Calculated properties

| formula | space group | method | result |
|---|---|---|---|
| O3 Tl4 | P21/m, No. 11 | r2SCAN and r2SCAN+rVV10 | high-frequency dielectric constant 8.53; ionic part of the relative permittivity 28.2; optical index n 2.92; birefringence 0.061; normal-incidence reflectivity from ε∞ 0.240; optical polarizability 23.1 Å³ per formula unit |
| cobalt metaborate | C2/c, No. 15 | DFT-HSE06 | high-frequency dielectric constant 3.36; optical index n 1.83; birefringence 0.029; normal-incidence reflectivity from ε∞ 0.086; optical polarizability 5.80 Å³ per formula unit |